Calculated properties

AuSr2 [Pnma, No. 62] / DFT-r2SCAN / σ_abs/V for a small spherical nanoparticle in water at λ = 400–700 nm 53 μm²/μm³ / σ_abs/V for a small spherical nanoparticle in water at λ = 700–1350 nm 6.8 μm²/μm³
MgAl2Si2 [P-3m1] / DFT-r2SCAN / plasma frequency along the a axis 1.8 eV / plasma frequency ωp along c 2.0 eV
AlBeAgTe3 [Cc, No. 9], carriers: holes / HSE06 with spin-orbit coupling where it matters, at 300 K / valence-band DOS effective mass md* from HSE06 0.59 mₑ
Al2DySi2 [P-3m1, No. 164] / DFT-r2SCAN (remark: 4f levels left out) / calculated energy gap 0.00 eV